DFT results

According to PET-OMat-S (machine-learned potential), cubic spinel CdIn₂O₄ has a cell volume (Z = 8) of 813.2 Å³.